{"formula": "gallium(III) arsenide", "case": "Be atom occupying a Ga lattice site adjacent to an O atom occupying an As lattice site", "xc": "r²SCAN", "remark": "the host may rearrange around Be_Ga–O_As(-2); the host may rearrange around O_As(-1)", "complex binding energy ((Be(Ga)–O(As))^{-2} from Be(Ga)^{-1} + O(As)^{-1}, positive means attraction) [eV]": 0.23}